## MnInCr4Se8 (#216)
r2SCAN with spin–orbit coupling results
orbital moments (spins along a, Mn): 0.008 μB
orbital moments (spins along a, Cr): -0.006 μB

## LaMnCoC2 (#119)
r2SCAN with spin–orbit coupling results
orbital moments (spins along c, Co): 0.006 μB
orbital moments (spins along a, Co): -0.001 μB

## TaFe (#221)
r2SCAN with spin–orbit coupling results
orbital moments (spins along a, Ta): -0.010 μB
orbital moments (spins along a, Fe): 0.044 μB

## CoGa2TeO8 (#65)
r2SCAN with spin–orbit coupling results
orbital moments (spins along c, Co): 0.026 μB
orbital moments (spins along b, Co): 0.005 μB